Calculated properties

formula; space group; system; theory; remark; result
rhombohedral potassium tantalate (KTaO₃); R3̄; -; DFT-PBEsol; doubtful: two programs disagree under PBEsol; lowest ω_opt(Γ) (< 0 if imaginary) 94.96 cm-1
tetragonal Ba-Cu-Zn compound Ba₅CuZn₄; P4/mmm; -; DFT-PBEsol; -; lowest ω_opt(Γ) (< 0 if imaginary) 27.28 cm-1
orthorhombic Br₃ClCs₂Pd; Amm2; -; DFT-PBEsol; -; "lowest ω_opt(Γ) (< 0 if imaginary) 50.48 cm-1; ⟨ε_∞⟩ 2.944; long-wavelength index of refraction (isotropic average) 1.716"
YScCu2O2Te2; P4mm; on the lattice of YScCu2O2Se2; DFT-PBEsol; -; "lowest ω_opt(Γ) (< 0 if imaginary) 81.02 cm-1; ⟨ε_∞⟩ 10.76; long-wavelength index of refraction (isotropic average) 3.280"
Ba3BeN2O; P4/mmm; -; DFT-HSE06; -; lowest ω_opt(Γ) (< 0 if imaginary) 44.78 cm-1
MgScPtAu; F-43m; on the lattice of MgScPtCu; DFT-HSE06; -; lowest ω_opt(Γ) (< 0 if imaginary) 80.36 cm-1
tetragonal lanthanum oxybromide (LaOBr); P4/nmm; -; MACE-MPA-0 (machine-learned potential); -; lowest ω_opt(Γ) (< 0 if imaginary) 80.30 cm-1
cubic calcium cadmium oxide CaCd₃O₄; Pm3̄m; -; DFT-r2SCAN; -; lowest ω_opt(Γ) (< 0 if imaginary) 101.6 cm-1
Mo8Pd; I4/mmm; -; PET-MAD-S 1.6 (machine-learned potential); -; lowest ω_opt(Γ) (< 0 if imaginary) 97.04 cm-1
monoclinic sodium actinium yttrium sulfide Na₂AcYS₄; P2/m; -; DFT-PBEsol; -; "lowest ω_opt(Γ) (< 0 if imaginary) 59.42 cm-1; ⟨ε_∞⟩ 5.226; long-wavelength index of refraction (isotropic average) 2.286"
Ta4CoSi; I422; -; DFT-PBEsol; -; lowest ω_opt(Γ) (< 0 if imaginary) 90.53 cm-1
tetragonal CoNiO₂Te₂; P4mm; biaxially strained by +2.4% in the (001) plane, cell otherwise fixed; DFT-r2SCAN; doubtful; lowest ω_opt(Γ) (< 0 if imaginary) -346.7 cm-1
Ta2ZrMoC4; Pmmm; -; PET-OMat-S (machine-learned potential); -; lowest ω_opt(Γ) (< 0 if imaginary) 96.91 cm-1
rhombohedral palladium silicide Pd₃Si₂; R3̄m; -; DFT-r2SCAN; -; lowest ω_opt(Γ) (< 0 if imaginary) 59.67 cm-1
15R-silicon carbide; -; -1.6% axial strain in the [112̄0] direction; SevenNet-l3i5 (machine-learned potential); -; lowest ω_opt(Γ) (< 0 if imaginary) 140.6 cm-1
rhombohedral BTeZr₂; R3̄m; -; DFT-PBEsol; -; "lowest ω_opt(Γ) (< 0 if imaginary) 132.1 cm-1; ρ_ab (phonon-limited, 300 K) 20.65 uOhm cm; ρ_ph(300 K) along c 152.3 uOhm cm; dimensionless electron–phonon coupling λ_el-ph 0.401; electronic MFP λ_e (T = 300 K) 6.297 nm"
rhombohedral Ca₃S₈SiSr₃; R3̄m; -; SevenNet-0 (machine-learned potential); -; lowest ω_opt(Γ) (< 0 if imaginary) 68.88 cm-1
GeAlSbSe; P3m1; -; SevenNet-0+D3(BJ) (machine-learned potential); -; lowest ω_opt(Γ) (< 0 if imaginary) 41.95 cm-1
rhombohedral ordered CdS₀.₂Se₀.₄Te₀.₄; R3m; -; PET-OMAD-S (machine-learned potential); -; lowest ω_opt(Γ) (< 0 if imaginary) 36.33 cm-1
hexagonal sodium tin arsenide NaSnAs; P6₃mc; -; PET-OMat-S+D3(BJ) (machine-learned potential); -; "lowest ω_opt(Γ) (< 0 if imaginary) 35.86 cm-1; isotropic average of the lattice thermal conductivity tensor at room temperature 1.717 W/m-K; phonon thermal conductivity perpendicular to the c-axis at room temperature 2.055 W/m-K; κ_L,c(300 K) 1.043 W/m-K; average κ_L at room temperature (isotopically pure) 1.731 W/m-K"
tetragonal lithium mercury bromide Li₂HgBr₄; P4̄2m; -; DFT-r2SCAN; -; "lowest ω_opt(Γ) (< 0 if imaginary) 35.11 cm-1; ⟨ε_∞⟩ 3.337; long-wavelength index of refraction (isotropic average) 1.827; n_e − n_o 0.014"
trigonal Pt-Ni compound Pt₇Ni₂; P3̄1m; pressurized to 5 GPa; MEAM (force field); -; lowest ω_opt(Γ) (< 0 if imaginary) 77.95 cm-1
full-Heusler GeRu₂Ti; -; -; PET-MAD-S 1.6 (machine-learned potential); -; lowest ω_opt(Γ) (< 0 if imaginary) 196.5 cm-1
L12 trinickel silicide; -; sheared by +2.25% between the [110] and [001] axes; DFT-PBEsol; -; lowest ω_opt(Γ) (< 0 if imaginary) 203.8 cm-1